Crystal & Space group & Theory & Remark & Magnetic moment [μB per formula unit] \\
\hline
MnNi$_{3}$Pt$_{12}$ & P4/mmm, No. 123 & r2SCAN meta-GGA & - & 0.00 \\
Co2BO3F & R-3c & PBEsol+SOC & not the ground state & 6.00 \\